crystal, symmetry, method, result
orthorhombic Bi₂Mg₂La, No. 63, r2SCAN+rVV10, principal EFG component V_zz at the La site 1.87 ×10²¹ V/m²; La-site field-gradient asymmetry parameter 0.22; La quadrupolar coupling constant C_Q (absolute value) 9.31 MHz; highest La NQR frequency 1.98 MHz
monoclinic RhBa₄O, No. 10, r2SCAN+rVV10, principal EFG component V_zz at the Rh site 6.47 ×10²¹ V/m²; Rh-site field-gradient asymmetry parameter 0.05; principal EFG component V_zz at the O site -1.71 ×10²¹ V/m²; O-site field-gradient asymmetry parameter 0.14; O quadrupolar coupling constant C_Q (absolute value) 1.06 MHz; highest O NQR frequency 0.317 MHz
LuRe2, P63/mmc, r2SCAN, principal EFG component V_zz at the Lu site 0.83 ×10²¹ V/m²; Lu-site field-gradient asymmetry parameter 0.00; Lu quadrupolar coupling constant C_Q (absolute value) 69.7 MHz; highest Lu NQR frequency 14.9 MHz
tetragonal CoHf₄Si, No. 97, r2SCAN, principal EFG component V_zz at the Hf site 16.2 ×10²¹ V/m²; Hf-site field-gradient asymmetry parameter 0.27; Hf quadrupolar coupling constant C_Q (absolute value) 1318 MHz; highest Hf NQR frequency 280 MHz; principal EFG component V_zz at the Co site -1.38 ×10²¹ V/m²; Co-site field-gradient asymmetry parameter 0.06
orthorhombic Cu₂La₂Si, No. 65, r2SCAN, principal EFG component V_zz at the La site 16.2 ×10²¹ V/m²; La-site field-gradient asymmetry parameter 0.25; La quadrupolar coupling constant C_Q (absolute value) 80.9 MHz; highest La NQR frequency 17.2 MHz; principal EFG component V_zz at the Cu site 6.56 ×10²¹ V/m²; Cu-site field-gradient asymmetry parameter 0.45
rhombohedral ZnAuAgBa, No. 160, r2SCAN, principal EFG component V_zz at the Zn site 7.40 ×10²¹ V/m²; Zn-site field-gradient asymmetry parameter 0.00; Zn quadrupolar coupling constant C_Q (absolute value) 21.8 MHz; highest Zn NQR frequency 6.55 MHz
tetragonal Hf₃ScAs₄, No. 139, r2SCAN, principal EFG component V_zz at the Sc site 0.44 ×10²¹ V/m²; Sc-site field-gradient asymmetry parameter 0.00; Sc quadrupolar coupling constant C_Q (absolute value) 2.32 MHz; highest Sc NQR frequency 0.496 MHz
trigonal AlMgAgCl₆, No. 163, r2SCAN, principal EFG component V_zz at the Ag site -1.50 ×10²¹ V/m²; Ag-site field-gradient asymmetry parameter 0.00; principal EFG component V_zz at the Mg site 0.27 ×10²¹ V/m²; Mg-site field-gradient asymmetry parameter 0.00; Mg quadrupolar coupling constant C_Q (absolute value) 1.30 MHz; highest Mg NQR frequency 0.391 MHz
tetragonal Lu₂Ba₃O₅F₂, No. 139, r2SCAN, principal EFG component V_zz at the Lu site 23.1 ×10²¹ V/m²; Lu-site field-gradient asymmetry parameter 0.00; Lu quadrupolar coupling constant C_Q (absolute value) 1952 MHz; highest Lu NQR frequency 418 MHz; principal EFG component V_zz at the F site 0.35 ×10²¹ V/m²; F-site field-gradient asymmetry parameter 0.00
NiRu4Ir, Amm2, r2SCAN, principal EFG component V_zz at the Ni site -2.04 ×10²¹ V/m²; Ni-site field-gradient asymmetry parameter 0.00; Ni quadrupolar coupling constant C_Q (absolute value) 8.01 MHz; highest Ni NQR frequency 4.00 MHz
hexagonal yttrium fluoroselenide (YSeF), No. 194, r2SCAN, principal EFG component V_zz at the Se site 3.76 ×10²¹ V/m²; Se-site field-gradient asymmetry parameter 0.00
RbCoCl3, P63/mmc, r2SCAN+U+rVV10, principal EFG component V_zz at the Rb site 1.76 ×10²¹ V/m²; Rb-site field-gradient asymmetry parameter 0.00; Rb quadrupolar coupling constant C_Q (absolute value) 5.70 MHz; highest Rb NQR frequency 2.85 MHz; principal EFG component V_zz at the Co site 8.67 ×10²¹ V/m²; Co-site field-gradient asymmetry parameter 0.00
monoclinic AgB₂AsO₆, No. 15, r2SCAN+rVV10, principal EFG component V_zz at the As site -13.2 ×10²¹ V/m²; As-site field-gradient asymmetry parameter 0.99; As quadrupolar coupling constant C_Q (absolute value) 99.1 MHz; highest As NQR frequency 57.1 MHz
trigonal SnNa₂Br₆, No. 162, r2SCAN+rVV10, principal EFG component V_zz at the Br site 37.3 ×10²¹ V/m²; Br-site field-gradient asymmetry parameter 0.05; Br quadrupolar coupling constant C_Q (absolute value) 279 MHz; highest Br NQR frequency 139 MHz
tetragonal Ga₆PdCa, No. 123, r2SCAN, principal EFG component V_zz at the Ca site 1.17 ×10²¹ V/m²; Ca-site field-gradient asymmetry parameter 0.00; Ca quadrupolar coupling constant C_Q (absolute value) 1.15 MHz; highest Ca NQR frequency 0.246 MHz; principal EFG component V_zz at the Pd site 1.72 ×10²¹ V/m²; Pd-site field-gradient asymmetry parameter 0.00
rhombohedral Al₂TlKI₈, No. 148, r2SCAN+rVV10, principal EFG component V_zz at the Al site -0.39 ×10²¹ V/m²; Al-site field-gradient asymmetry parameter 0.00; Al quadrupolar coupling constant C_Q (absolute value) 1.37 MHz; highest Al NQR frequency 0.410 MHz
monoclinic ScY₂LaAs₄, No. 10, r2SCAN+rVV10, principal EFG component V_zz at the La site 0.34 ×10²¹ V/m²; La-site field-gradient asymmetry parameter 0.03; La quadrupolar coupling constant C_Q (absolute value) 1.70 MHz; highest La NQR frequency 0.364 MHz; principal EFG component V_zz at the Sc site -0.29 ×10²¹ V/m²; Sc-site field-gradient asymmetry parameter 0.11
Cs8Sb2S, Immm, r2SCAN+rVV10, principal EFG component V_zz at the Sb site -5.13 ×10²¹ V/m²; Sb-site field-gradient asymmetry parameter 0.89; Sb quadrupolar coupling constant C_Q (absolute value) 67.3 MHz; highest Sb NQR frequency 18.1 MHz; principal EFG component V_zz at the S site 3.23 ×10²¹ V/m²; S-site field-gradient asymmetry parameter 0.18
rhombohedral AlFe₃Zr₂, No. 166, r2SCAN, principal EFG component V_zz at the Zr site -0.93 ×10²¹ V/m²; Zr-site field-gradient asymmetry parameter 0.00; Zr quadrupolar coupling constant C_Q (absolute value) 3.94 MHz; highest Zr NQR frequency 1.18 MHz; principal EFG component V_zz at the Fe site -5.08 ×10²¹ V/m²; Fe-site field-gradient asymmetry parameter 0.05
orthorhombic Al₄AgPdSr₂, No. 38, r2SCAN, principal EFG component V_zz at the Pd site 6.55 ×10²¹ V/m²; Pd-site field-gradient asymmetry parameter 0.64; Pd quadrupolar coupling constant C_Q (absolute value) 105 MHz; highest Pd NQR frequency 29.4 MHz; principal EFG component V_zz at the Ag site 6.86 ×10²¹ V/m²; Ag-site field-gradient asymmetry parameter 0.31
trigonal Fr₃Cl₂F, No. 164, r2SCAN+rVV10, principal EFG component V_zz at the Cl site 0.59 ×10²¹ V/m²; Cl-site field-gradient asymmetry parameter 0.00; Cl quadrupolar coupling constant C_Q (absolute value) 1.16 MHz; highest Cl NQR frequency 0.582 MHz; principal EFG component V_zz at the F site -0.098 ×10²¹ V/m²; F-site field-gradient asymmetry parameter 0.00
LaGaO2S, P4mm, r2SCAN, principal EFG component V_zz at the S site 9.19 ×10²¹ V/m²; S-site field-gradient asymmetry parameter 0.00; S quadrupolar coupling constant C_Q (absolute value) 15.4 MHz; highest S NQR frequency 7.71 MHz
rhombohedral PuNa₃K₃I₈, No. 166, r2SCAN+U, principal EFG component V_zz at the K site -0.57 ×10²¹ V/m²; K-site field-gradient asymmetry parameter 0.33; K quadrupolar coupling constant C_Q (absolute value) 0.832 MHz; highest K NQR frequency 0.424 MHz; principal EFG component V_zz at the Na site 0.058 ×10²¹ V/m²; Na-site field-gradient asymmetry parameter 0.37
LiMnPO4, Pnma, r2SCAN+U, principal EFG component V_zz at the Li site -0.064 ×10²¹ V/m²; Li-site field-gradient asymmetry parameter 0.08; Li quadrupolar coupling constant C_Q (absolute value) 0.062 MHz; highest Li NQR frequency 0.031 MHz; principal EFG component V_zz at the Mn site 3.66 ×10²¹ V/m²; Mn-site field-gradient asymmetry parameter 0.34
orthorhombic RuCo₅, No. 38, r2SCAN, principal EFG component V_zz at the Ru site 5.55 ×10²¹ V/m²; Ru-site field-gradient asymmetry parameter 0.21; Ru quadrupolar coupling constant C_Q (absolute value) 61.7 MHz; highest Ru NQR frequency 18.4 MHz
hexagonal CuSc₃Y₃Te₂, No. 189, r2SCAN, principal EFG component V_zz at the Cu site 2.89 ×10²¹ V/m²; Cu-site field-gradient asymmetry parameter 0.00; Cu quadrupolar coupling constant C_Q (absolute value) 15.4 MHz; highest Cu NQR frequency 7.68 MHz; principal EFG component V_zz at the Te site -9.11 ×10²¹ V/m²; Te-site field-gradient asymmetry parameter 0.00
orthorhombic TiLaAsO₂, No. 63, r2SCAN, principal EFG component V_zz at the O site -1.22 ×10²¹ V/m²; O-site field-gradient asymmetry parameter 0.50; O quadrupolar coupling constant C_Q (absolute value) 0.753 MHz; highest O NQR frequency 0.216 MHz
orthorhombic Bi₂MgSrBa, No. 36, r2SCAN+rVV10, principal EFG component V_zz at the Ba site 5.42 ×10²¹ V/m²; Ba-site field-gradient asymmetry parameter 0.44; Ba quadrupolar coupling constant C_Q (absolute value) 30.9 MHz; highest Ba NQR frequency 16.0 MHz; principal EFG component V_zz at the Sr site 2.68 ×10²¹ V/m²; Sr-site field-gradient asymmetry parameter 0.21
Mg2RhZn, Cmcm, r2SCAN, principal EFG component V_zz at the Mg site 1.70 ×10²¹ V/m²; Mg-site field-gradient asymmetry parameter 0.75; Mg quadrupolar coupling constant C_Q (absolute value) 8.17 MHz; highest Mg NQR frequency 2.25 MHz; principal EFG component V_zz at the Rh site -2.91 ×10²¹ V/m²; Rh-site field-gradient asymmetry parameter 0.71
orthorhombic FeMgGe₂, No. 63, r2SCAN, principal EFG component V_zz at the Ge site 11.2 ×10²¹ V/m²; Ge-site field-gradient asymmetry parameter 0.77; Ge quadrupolar coupling constant C_Q (absolute value) 53.3 MHz; highest Ge NQR frequency 8.44 MHz
monoclinic GaFe₈Zn₃O₁₆, No. 6, r2SCAN+U, principal EFG component V_zz at the Ga site 1.64 ×10²¹ V/m²; Ga-site field-gradient asymmetry parameter 0.60; Ga quadrupolar coupling constant C_Q (absolute value) 6.78 MHz; highest Ga NQR frequency 3.59 MHz
orthorhombic FeYGe₂, No. 62, r2SCAN, principal EFG component V_zz at the Y site -2.22 ×10²¹ V/m²; Y-site field-gradient asymmetry parameter 0.89; principal EFG component V_zz at the Fe site -1.42 ×10²¹ V/m²; Fe-site field-gradient asymmetry parameter 0.47